Computed values

Co₂MnSn (Fm3̄m) by OFR2 → net moment 5.03 μB/formula unit
Mn₃Si (P6₃/mmc) by DFT (PBE) → net moment 0.00 μB/formula unit
AgCuMnSiTe₄ (I4̄) by r2SCAN meta-GGA (remark: another spin order may be lower) → net moment 5.00 μB/formula unit
Mg₂O₈Ti₃ (R3̄m) by HSE06 hybrid DFT → net moment 0.00 μB/formula unit
Cd₄Se₆Si (Cc) by r2SCAN+rVV10 → net moment 0.00 μB/formula unit
CsGeLuO₄ (Pna2₁) by r2SCAN meta-GGA → net moment 0.00 μB/formula unit
CrCsTe₂ (R3̄m) by PBEsol+SOC (remark: other calculations of this phase find no net moment) → net moment 3.01 μB/formula unit
spinel AgIn₅S₈ by r2SCAN+rVV10 → net moment 0.00 μB/formula unit
Ba₄LaO₁₂Pu₃ (Im3̄m) by r2SCAN meta-GGA → net moment 0.00 μB/formula unit
Er5Sc2Pd2Te2 (Imm2) by r2SCAN meta-GGA (remark: 4f moments left out) → net moment 0.00 μB/formula unit
CoRhCl6 (R3) by r2SCAN+U → net moment 2.0 μB/formula unit
Pu₂Rb₂S₆Zr (C2/m) by r2SCAN+rVV10 → net moment 0.00 μB/formula unit
Fe₂Ni₅Pd (Pbam) by N12 (remark: another spin order may be lower) → net moment 8.90 μB/formula unit
C₂Er₂LaN (P3̄m1) by HSE06 hybrid DFT (remark: another spin order may be lower) → net moment 8.00 μB/formula unit
BrCrSe (P3̄m1) by r2SCAN+rVV10 (remark: the magnetic order is undecided) → net moment 3.0 μB/formula unit
Cl₆CsHg₂Sc (C2/m) by r2SCAN+rVV10 → net moment 0.00 μB/formula unit
joséite-A (Bi₄S₂Te) by rev-vdW-DF2 → net moment 0.00 μB/formula unit
Sc3Zr (Pm-3m) by DFT (PBE) → net moment 0.00 μB/formula unit
N₂₄Si₁₇Ti (Pm) by r2SCAN meta-GGA → net moment 0.00 μB/formula unit
CaHg₄ (I4/m) by r2SCAN+rVV10 → net moment 0.00 μB/formula unit
L10 FePt (P4/mmm) by DFT-LDA (remark: not the ground state) → net moment 0.00 μB/formula unit
H₄Li₃Rh (Cmcm) by HSE06+D3 → net moment 0.00 μB/formula unit
Ag₂Co₂CuRu (C2/m) by HSEsol (remark: another spin order may be lower) → net moment 5.91 μB/formula unit
Al₃ReTi₂ (P6₃/mmc) by r2SCAN meta-GGA → net moment 0.00 μB/formula unit
CoAuSn4 (C2/m) by DFT-LDA → net moment 0.43 μB/formula unit
(H3O)Fe2O(AsF6)4F (Pmn21) by r2SCAN+U+rVV10 → net moment 0.00 μB/formula unit
HfInO₄Rb (P2₁/m) by r2SCAN meta-GGA → net moment 0.00 μB/formula unit
CuH₃Na (I4/mcm) by r2SCAN meta-GGA → net moment 0.00 μB/formula unit
Ba₃BiO₅ (P1̄) by r2SCAN+rVV10 → net moment 0.00 μB/formula unit
Ba₃Mn₄O₁₁Y₂ (I4/mmm) by r2SCAN meta-GGA → net moment 0.00 μB/formula unit
Li4PdPt (P6/mmm) by DFT (PBE) → net moment 0.00 μB/formula unit
AlMn₆Sn (P6̄m2) by DFT (PBE) (remark: not the ground state) → net moment 10.80 μB/formula unit